First-principles data

We ran RPBE on rhombohedral RhIrCu2 (0001) (space group #166) and found that its adsorption energy of H by RPBE is -0.07 eV, its adsorption energy of CO by RPBE is -0.54 eV and its adsorption energy of H less that of CO by RPBE is 0.47 eV.
We ran RPBE on tetragonal PrPt3P (2 0 1) (space group #129) and found that its adsorption energy of H by RPBE is -0.22 eV, its adsorption energy of CH3 by RPBE is 0.45 eV and its adsorption energy of H less that of CH3 by RPBE is -0.67 eV.